DFT results

[DFT-HSE06] Pd2AuZn3 (P4/mmm), +1% biaxial strain in the (001) plane: lowest Γ-point phonon frequency excluding acoustic modes (imaginary reported as negative) = 60.24 cm⁻¹
[DFT-HSE06] AlBAs2 (P-4m2), +1.5% biaxial strain in the (001) plane: lowest Γ-point phonon frequency excluding acoustic modes (imaginary reported as negative) = 84.64 cm⁻¹
[SevenNet-l3i5+D3(BJ) (machine-learned potential)] monoclinic Cd2HfO4 (C2/m): lowest Γ-point phonon frequency excluding acoustic modes (imaginary reported as negative) = 56.41 cm⁻¹
[DFT-r2SCAN] tetragonal Sr2GeSiN4 (I-4), constrained to the Ca2GeSiN4 lattice: lowest Γ-point phonon frequency excluding acoustic modes (imaginary reported as negative) = 152.7 cm⁻¹, orientationally averaged electronic relative permittivity εr,∞ = 4.903, long-wavelength refractive index n∞ averaged over polarisation directions = 2.214, ne − no = -0.086
[PET-OMat-S (machine-learned potential)] Mg3BeSTe3 (R3m): lowest Γ-point phonon frequency excluding acoustic modes (imaginary reported as negative) = 57.47 cm⁻¹
[MACE-MPA-0 (machine-learned potential)] BeCuAgGeSe4 (I-4): lowest Γ-point phonon frequency excluding acoustic modes (imaginary reported as negative) = 52.03 cm⁻¹
[PET-OMat-S (machine-learned potential)] tetragonal Nb2RuCu (P4/mmm): lowest Γ-point phonon frequency excluding acoustic modes (imaginary reported as negative) = 136.5 cm⁻¹
[DFT-PBEsol] orthorhombic Cu4AgIn (Cmmm): lowest Γ-point phonon frequency excluding acoustic modes (imaginary reported as negative) = -27.04 cm⁻¹
[DFT-PBEsol] orthorhombic Ti2ZnGe3 (Amm2): lowest Γ-point phonon frequency excluding acoustic modes (imaginary reported as negative) = 91.96 cm⁻¹
[DFT-PBEsol] orthorhombic BaAgAl2Si (Imm2): lowest Γ-point phonon frequency excluding acoustic modes (imaginary reported as negative) = 70.74 cm⁻¹, e-ph coupling constant = 0.263, electron MFP at 300 K = 11.97 nm
[MACE-MPA-0 (machine-learned potential)] monoclinic Ag2TiCrS4 (P2/m), constrained to the Na2TiCrS4 lattice: lowest Γ-point phonon frequency excluding acoustic modes (imaginary reported as negative) = -54.82 cm⁻¹
[rVV10] rhombohedral InGeSbSe4 (R3m): lowest Γ-point phonon frequency excluding acoustic modes (imaginary reported as negative) = 38.09 cm⁻¹